Task: estimate the PBE result for B1 lead monotelluride.
Answer: volume of the conventional unit cell (Z = 4) 282.5 Å³

Task: estimate the MACE-MPA-0 (machine-learned potential) result for tetragonal Fe4Pt5 (I4/mmm).
Answer: volume of the conventional unit cell (18 atoms) 258.4 Å³

Q: What does r2SCAN give for triclinic AgPd(BF4)F2 (P1)?
A: The volume of the conventional unit cell (9 atoms) is 125.1 Å³ and the volume per atom is 13.90 Å³.

Q: What does LAK give for double perovskite caesium silver antimony bromide (Fm-3m)?
A: The volume of the conventional unit cell is 1467 Å³ and the number of atoms in the cell is 40.

Q: What does PET-MAD-S 1.6 (machine-learned potential) give for monoclinic NaLi5Cl4Br2 (C2/m)?
A: The volume of the conventional unit cell is 456.1 Å³, the number of formula units Z is 2 and the volume per atom is 19.00 Å³.

Task: estimate the r2SCAN result for orthorhombic YRe2SiC (Cmcm).
Answer: volume of the conventional unit cell 310.0 Å³ and number of formula units Z 4

Q: What does r2SCAN+rVV10 give for monoclinic Ba3Rh (C2/m)?
A: The volume of the conventional unit cell (16 atoms) is 761.0 Å³.

Q: What does PBEsol give for tetragonal Pb2TiTaO6 (P4/mmm)?
A: The volume of the conventional unit cell is 127.1 Å³ and the number of atoms in the cell is 10.

Task: estimate the PBEsol result for rhombohedral Mg2PdCu3 (R-3m).
Answer: volume of the conventional unit cell (hexagonal axes) 261.9 Å³ and number of formula units Z 3

Q: What does rev-vdW-DF2 give for xenotime thulium(III) phosphate?
A: The volume of the conventional unit cell (24 atoms) is 278.6 Å³.

Q: What does PBEsol give for Lu2TaNbO8 (P2)?
A: The volume of the conventional unit cell is 140.7 Å³ and the number of atoms in the cell is 12.

Q: What does r2SCAN give for stannite CuZn2InS4?
A: The volume of the conventional unit cell (16 atoms) is 325.9 Å³ and the volume per atom is 20.37 Å³.